According to r2SCAN, orthorhombic Y2PaMoO8 (space group Cmmm) has a main component V_zz of the EFG tensor at Y of 3.70 ×10²¹ V/m², an EFG asymmetry (Y) of 0.16, a main component V_zz of the EFG tensor at Mo of -4.50 ×10²¹ V/m², an EFG asymmetry (Mo) of 0.54, a modulus of the molybdenum nuclear quadrupole coupling e²Qq/h of 2.40 MHz and a highest Mo NQR frequency of 0.684 MHz. According to r2SCAN, Zr4Ti3Co2 (space group C2/m) has a ΔH_f of -0.1 eV atom⁻¹. According to BEEF-vdW, InBi3STe5 (space group Cm) has a V/N of 37 Å^3/atom. According to r2SCAN, Sc3ZrRu (space group C2/m) has a Sc 3d orbital occupancy per atom of 1.8, a centre of gravity of the occupied Sc 3d states with respect to the Fermi energy of -1.33 eV, a Zr 4d orbital occupancy per atom of 3.2, a centre of gravity of the occupied Zr 4d states with respect to the Fermi energy of -1.52 eV, a Ru 4d orbital occupancy per atom of 7.5 and a centre of gravity of the occupied Ru 4d states with respect to the Fermi energy of -2.50 eV. According to LDA, monoclinic InSn2 (space group C2/m) has a V/N of 26 Å^3/atom. According to HSE06, Sr2H3I (space group P-3m1) has a calculated direct band gap of 3.59 eV, a calculated E_gap with SO coupling of 3.00 eV and a calculated smallest same-k valence-to-conduction gap with SOC of 3.59 eV. According to r²SCAN+U, tetragonal SrCuO2 (space group P4_2/mmc) has a highest magnetic moment on any atom of 0.51 Bohr magnetons, a saturation magnetisation μ_0M_s of 0.00 T and a FM stabilisation energy against the most favourable competing order of -101 meV per magnetic atom. According to vdW-DF, gittinsite (CaZrSi2O7) (remark: doubtful) has a harmonic average of the effective mass of holes over crystal directions of 2.901 m0.